Computed values

With perturbation theory (r2SCAN), we obtain for Cd2Sn2AsP3 (C2) a high-frequency dielectric constant used as input to AMSET of 11.5.

With perturbation theory (r2SCAN), we obtain for MgO₃Zr (R3c) a high-frequency dielectric constant used as input to AMSET of 4.0.

Calculations on Cu2InGaTe4 (I-4) with perturbation theory (r2SCAN) yield a high-frequency dielectric constant used as input to AMSET of 11.6.

With perturbation theory (r2SCAN), we obtain for GaAsSe4 (I-4) (temperature: 900, bands: hse06, carriers: electrons, doping: 19) a high-frequency dielectric constant used as input to AMSET of 7.7.

With perturbation theory (r2SCAN), we obtain for MgSb₂Sn (I4̄2d) a high-frequency dielectric constant used as input to AMSET of 11.9.

With perturbation theory (r2SCAN), we obtain for Mg2Zn3SeS4 (I-4m2) a high-frequency dielectric constant used as input to AMSET of 4.8.

Calculations on In₂SeTe₂ (Cc) with perturbation theory (r2SCAN) yield a high-frequency dielectric constant used as input to AMSET of 8.1.

Calculations on Br₂CeO (P6₃/mmc) with perturbation theory (r2SCAN) yield a high-frequency dielectric constant used as input to AMSET of 7.0.

Calculations on chalcopyrite ZnSnAs2 (I-42d) (temperature: 300, bands: hse06, carriers: electrons, doping: 19) with perturbation theory (r2SCAN) yield a high-frequency dielectric constant used as input to AMSET of 14.0.

Calculations on AlGa₂N₃ (Imm2) with perturbation theory (r2SCAN) yield a high-frequency dielectric constant used as input to AMSET of 5.0.

With perturbation theory (r2SCAN), we obtain for LiMoO₂ (P1̄) a high-frequency dielectric constant used as input to AMSET of 9.7.

With perturbation theory (r2SCAN), we obtain for AgBe2AlTe4 (I-42m) a high-frequency dielectric constant used as input to AMSET of 7.4.